Formula  Space group  System  experiment  Theory  Remark  Calculated E_gap [eV]
LiNCO  R-3  -  -  DFT-HSE06  -  6.57
ScCo2BC  Cmcm  -  -  DFT-HSE06  -  0.00
cadmium iodide  R-3m  -  CdI2 (phase not stated): band gap 3.48 eV  DFT-HSE06  -  3.25
α-thulium disilicate  -  -  -  DFT-r2SCAN  4f levels left out  5.43
YAu2Si2  I4/mmm  on the lattice of YFe2Si2  -  LDA (VWN)  -  0.00
Cs2ThSe3  C2/m  -  -  DFT-HSE06  -  3.27
CsCoS2  C2/m  -  -  r²SCAN+rVV10  -  0.11
SrAgAl  Pnnm  -  -  DFT-r2SCAN  -  0.00
CaCoTeO5  C2/c  -  -  DFT-HSE06  -  2.74
Na3Mn2SbO6  C2/m  -  -  GW (G₀W₀@r²SCAN)  -  3.14
Rb2AuI5  I4mm  -  -  DFT-HSE06  -  0.83
Zn3AlPS3  Amm2  -  -  DD-RSH-CAM with spin-orbit coupling  -  3.55